Calculated properties

According to MACE-MPA-0 (machine-learned potential), hexagonal CsGeSb [P6_3mc, No. 186] has a conventional cell volume (Z = 2) of 215.2 Å³. At the r2SCAN meta-GGA level, orthorhombic Nb2MoO8 [Cmm2, No. 35] shows a conventional cell volume of 308.0 Å³ and a number of atoms in the cell of 22. At the DFT (PBEsol) level, cubic CsLi3Ta4S12 [Im-3, No. 204] shows a conventional cell volume of 775.6 Å³ and a number of formula units Z of 2. At the r2SCAN meta-GGA level, tetragonal Au7Ni [I4/mmm, No. 139] shows a conventional cell volume of 266.7 Å³, a number of formula units Z of 2 and a volume per atom of 16.67 Å³. At the PET-OMat-S+D3(BJ) (machine-learned potential) level, orthorhombic SnGeO4 [Cmmm, No. 65] shows a conventional cell volume of 131.8 Å³ and a number of formula units Z of 2. According to r2SCAN meta-GGA, Ta2N3 [Cmcm] has a conventional cell volume of 209.2 Å³ and a number of formula units Z of 4. According to PET-OMAD-S (machine-learned potential), tetragonal Ca3PbS4 [P4/mmm, No. 123] has a conventional cell volume of 186.7 Å³ and a number of formula units Z of 1. According to r2SCAN meta-GGA, rhombohedral CaHfO3 [R3c, No. 161] has a conventional cell volume (hexagonal axes) of 390.3 Å³, a number of formula units Z of 6 and a volume per atom of 13.01 Å³. At the r2SCAN meta-GGA level, monoclinic CoCr2Se4 [C2/m, No. 12] shows a conventional cell volume of 265.7 Å³, a number of formula units Z of 2 and a volume per atom of 18.98 Å³. According to PET-OMat-S (machine-learned potential), orthorhombic CSi7 [Amm2, No. 38] has a conventional cell volume of 281.3 Å³ and a number of formula units Z of 2. At the DFT (PBEsol) level, Pb3Cd2S5 [I4/mmm] shows a conventional cell volume of 469.3 Å³ and a number of atoms in the cell of 20. At the r2SCAN meta-GGA level, Ca7ScF16 [Fm-3m] shows a conventional cell volume (96 atoms) of 1271 Å³ and a volume per atom of 13.24 Å³. At the r2SCAN meta-GGA level, hexagonal InTaS2 [P-6m2, No. 187] shows a conventional cell volume (4 atoms) of 81.84 Å³. At the r2SCAN meta-GGA level, triclinic Li3RuO3 [P1, No. 1] shows a conventional cell volume (14 atoms) of 121.1 Å³. At the DFT-LDA level, NiSi2 [Fm-3m] shows a conventional cell volume of 153.0 Å³ and a number of formula units Z of 4. At the r²SCAN+U level, orthorhombic NaNpO2(OH)2 [P2_12_12_1, No. 19] shows a conventional cell volume (32 atoms) of 360.0 Å³. At the PET-MAD-S 1.6 (machine-learned potential) level, tetragonal Sc5Ru4Rh [P4/mmm, No. 123] shows a conventional cell volume (10 atoms) of 163.3 Å³ and a volume per atom of 16.33 Å³. According to DFT (PBEsol), TiNiSi4 [Amm2] has a conventional cell volume of 156.9 Å³ and a number of formula units Z of 2. At the r²SCAN+U level, orthorhombic Ni3V2O8 [Pmna, No. 53] shows a conventional cell volume (26 atoms) of 277.9 Å³. According to MACE-MPA-0 (machine-learned potential), BaSnZr2O6 [I-42m] has a conventional cell volume of 296.2 Å³ and a number of atoms in the cell of 20. At the PET-OMat-S (machine-learned potential) level, monoclinic Ti4GeCSn2 [Pm, No. 6] shows a conventional cell volume of 154.2 Å³ and a number of formula units Z of 1. At the r²SCAN+U+rVV10 level, NaV3Cl8 [R-3m] shows a conventional cell volume (hexagonal axes) of 802.4 Å³ and a number of formula units Z of 3. According to AM05, zinc-blende ZnSe has a conventional cell volume (8 atoms) of 180.7 Å³. At the rev-vdW-DF2 level, B-Nb2O5 [C2/c] shows a conventional cell volume (Z = 4) of 339.4 Å³ and a volume per atom of 12.12 Å³.